DFT-PBEsol run on Cu2CdSiSe4 [Pmn21], +2.25% shear strain between [100] and [001] finished: lowest ω_opt(Γ) (< 0 if imaginary) = 38.37 cm-1
rev-vdW-DF2 run on MgLu3O [Pm-3m] finished: lowest ω_opt(Γ) (< 0 if imaginary) = 94.68 cm-1
BEEF-vdW run on SnGe3Si6 [Imm2], -1.5% equibiaxial strain in (100) (remark: doubtful: differences from other cells or methods may come from unequal k-meshes, smearings or other settings) finished: lowest ω_opt(Γ) (< 0 if imaginary) = 45.06 cm-1
DFT-PBEsol run on Ti2VMoN4 [P-6m2] finished: lowest ω_opt(Γ) (< 0 if imaginary) = 156.2 cm-1, phonon-limited basal-plane resistivity at 300 K = 33.16 micro-ohm cm, c-axis resistivity due to electron-phonon scattering at 300 K = 296.1 micro-ohm cm, e-ph coupling constant = 0.726, conduction-electron mean free path at 300 K = 2.695 nm
PET-OMat-S (machine-learned potential) run on GaAl3P3Sb [Cm], uniaxial [010] strain of -3%, laterally clamped finished: lowest ω_opt(Γ) (< 0 if imaginary) = 53.45 cm-1
SevenNet-l3i5 (machine-learned potential) run on Hf2Pt2ZnHg [C2/m], +1.6% biaxial (001) strain at constant perpendicular cell length finished: lowest ω_opt(Γ) (< 0 if imaginary) = 36.10 cm-1
PET-OMat-S (machine-learned potential) run on Sc4GaC2Bi [P-6m2] finished: lowest ω_opt(Γ) (< 0 if imaginary) = 55.12 cm-1
GFN1-xTB (tight binding) run on Sn2SiGe5 [Cm] finished: lowest ω_opt(Γ) (< 0 if imaginary) = 33.11 cm-1
DFT (r2SCAN) run on CsRbBi2S4 [C2], +3.6% shear strain between [100] and [010] finished: lowest ω_opt(Γ) (< 0 if imaginary) = 31.46 cm-1
DFT-PBEsol run on Pt4CuAl3 [P4/mmm] finished: lowest ω_opt(Γ) (< 0 if imaginary) = 57.81 cm-1
DFT-PBEsol run on Cs2KInBr4 [P2/m], at 1.5 GPa finished: lowest ω_opt(Γ) (< 0 if imaginary) = 17.13 cm-1, average ε∞ = 3.444, n_avg (long-wavelength limit, mean over directions) = 1.856
DFT-PBEsol run on LuMgNO [P4/mmm] finished: lowest ω_opt(Γ) (< 0 if imaginary) = 151.0 cm-1
MACE-MPA-0 (machine-learned potential) run on B2 MnPd, +1.2% equibiaxial strain in (001) (remark: not the ground state) finished: lowest ω_opt(Γ) (< 0 if imaginary) = 177.6 cm-1
SevenNet-l3i5 (machine-learned potential) run on SrCu [R-3m], uniaxially strained by -1% along [0001] finished: lowest ω_opt(Γ) (< 0 if imaginary) = 70.91 cm-1
r²SCAN+D3(BJ) run on ReVS3Te [P3m1] finished: lowest ω_opt(Γ) (< 0 if imaginary) = 24.90 cm-1
hybrid DFT (HSE06) run on VRuRhZn [F-43m] finished: lowest ω_opt(Γ) (< 0 if imaginary) = 199.4 cm-1
HISS run on B4N2PAs [P3m1], at 12 GPa finished: lowest ω_opt(Γ) (< 0 if imaginary) = 144.2 cm-1
DFT-PBEsol run on MgLa2HfO6 [R3] finished: lowest ω_opt(Γ) (< 0 if imaginary) = 25.30 cm-1, average ε∞ = 4.767, n_avg (long-wavelength limit, mean over directions) = 2.183, Δn (ne − no) = -0.091
DFT (r2SCAN) run on cobalt diboride [Pmmn] finished: lowest ω_opt(Γ) (< 0 if imaginary) = 174.7 cm-1
hybrid DFT (HSE06) run on CdSe [Fm-3m], +2% biaxial strain in the (001) plane finished: lowest ω_opt(Γ) (< 0 if imaginary) = 40.33 cm-1
DFT-PBEsol run on Ag3H2F [Immm], at 1.5 GPa finished: lowest ω_opt(Γ) (< 0 if imaginary) = -81.72 cm-1
DFT-PBEsol run on Sr2ZrNbO6 [Pm], in the unit cell of Sr2ZrTiO6 finished: lowest ω_opt(Γ) (< 0 if imaginary) = 61.40 cm-1
PET-OMat-S (machine-learned potential) run on CaAg2SnSe4 [I-4] finished: lowest ω_opt(Γ) (< 0 if imaginary) = 24.71 cm-1
DFT (r2SCAN) run on LaCu2P2 [I4/mmm] finished: lowest ω_opt(Γ) (< 0 if imaginary) = 103.4 cm-1, phonon-limited basal-plane resistivity at 300 K = 38.03 micro-ohm cm, c-axis resistivity due to electron-phonon scattering at 300 K = 22.50 micro-ohm cm, e-ph coupling constant = 0.466, conduction-electron mean free path at 300 K = 5.880 nm
B3LYP run on RbCl2F [P4/mmm] finished: lowest ω_opt(Γ) (< 0 if imaginary) = 57.45 cm-1
hybrid DFT (HSE06) run on Sr2PtP [Amm2] finished: lowest ω_opt(Γ) (< 0 if imaginary) = 59.62 cm-1
PET-OMat-S (machine-learned potential) run on C54 titanium digermanide, +1% equibiaxial strain in (100) finished: lowest ω_opt(Γ) (< 0 if imaginary) = 96.00 cm-1
DFT-PBEsol run on Pb4GeSe2Te3 [R3m] finished: lowest ω_opt(Γ) (< 0 if imaginary) = 31.67 cm-1, average lattice thermal conductivity at 300 K = 1.014 W/m-K, c-axis κ_lat at 300 K = 1.056 W/m-K, directionally averaged lattice thermal conductivity at 300 K without isotope scattering = 1.016 W/m-K
DFT (r2SCAN) run on Li2GeI4 [C2/m], on the lattice of Li2SnI4 finished: lowest ω_opt(Γ) (< 0 if imaginary) = -69.53 cm-1, average ε∞ = 4.460, n_avg (long-wavelength limit, mean over directions) = 2.112
DFT (r2SCAN) run on Ru4Al3In9 [P1], -1.2% equibiaxial strain in (001) finished: lowest ω_opt(Γ) (< 0 if imaginary) = 44.99 cm-1
DFT-PBEsol run on scandium disilicide [P6/mmm] finished: lowest ω_opt(Γ) (< 0 if imaginary) = 136.8 cm-1
r²SCAN+rVV10 run on Zn3Al [I4/mmm] finished: lowest ω_opt(Γ) (< 0 if imaginary) = 120.5 cm-1